Simulation summary

formula; symmetry; system; method; remark; result
BaLa2PdO5; P4/mbm; -; DFT (r2SCAN); -; "vibrational free energy (50 K) 47 meV/atom; vibrational free energy (100 K) 44 meV/atom; vibrational free energy (200 K) 29 meV/atom; vibrational free energy (298 K) 5 meV/atom; vibrational free energy (600 K) -108 meV/atom; vibrational free energy (1000 K) -315 meV/atom"
CoLi3H6; No. 12; -; DFT (r2SCAN); -; "electron density of states mass 2.2 m_e; effective density of conduction states at 300 K 8.1e+19 per cm³; distance to the next conduction band 1.91 eV; hole mass 27 m_e; distance to the next valence band 0.00 eV"
MnCo3; P4/mmm; -; DFT (r2SCAN); -; "field gradient Vzz (Mn) 0.58 ×10²¹ V/m²; field gradient's asymmetry (Mn) 0.00; quadrupole coupling size (Mn) 4.61 MHz; highest NQR line (Mn) 1.38 MHz"
BeCd3Te4; I-42m; -; DFT (r2SCAN); -; bulk modulus 45 GPa
Zr2N2Te; No. 194; P = 10 GPa; SevenNet-0 (machine-learned potential); -; volume 15.9 Å³/atom
AuCo2La6; No. 71; -; DFT (r2SCAN); -; density 7.57 g/cm³
RuMnCr; No. 74; -; DFT (r2SCAN); -; "log moment slope with log volume 5.24; hydrostatic bulk modulus 161 GPa"
diamond-cubic Ge; No. 227; P_Ge–H_i center; hybrid DFT (HSE06); -; binding energy (positive if they attract) (P_Ge(+1) + H_i(-1) → P_Ge–H_i(0)) 0.82 eV
monolayer ZrS2 on Pt(110); -; -; r2SCAN+rVV10; the sheet didn't stay whole; "unrelaxed work of separation 1.92 J/m²; spacing 1.98 Å; work function of the contact 5.40 eV; change of vacuum level on adding the sheet -0.0113 eV"
rock salt PbTe; No. 225; point defect I_Te, in the growth environment that most promotes this defect; r2SCAN+rVV10 with HSE06 band edges; further charges may be stable; formation energy with Fermi level in mid gap -0.06 eV
WYBaRbO6; No. 216; temperature: 300; Boltzmann equation in PET-MAD, on a structure that the potential relaxed and DFT didn't; -; "mean lattice thermal conductivity at 300 K by the Boltzmann equation in a learned potential 3.51 W/(m K); lattice thermal conductivity in its best direction at 300 K by the Boltzmann equation in a learned potential 3.51 W/(m K); lattice thermal conductivity in its worst direction at 300 K by the Boltzmann equation in a learned potential 3.51 W/(m K); ratio of the best direction's lattice thermal conductivity to the worst's at 300 K by the Boltzmann equation in a learned potential 1.00; mean lattice thermal conductivity with one isotope of each element at 300 K by the Boltzmann equation in a learned potential 3.52 W/(m K); mean width of the phonons, as a share of their frequency, at 300 K by the Boltzmann equation in a learned potential 2.46 %"
ReOBr4; I4/m; -; r2SCAN+rVV10; -; "site moments (Re) 0.38 μB; site moments (Br) 0.04 μB"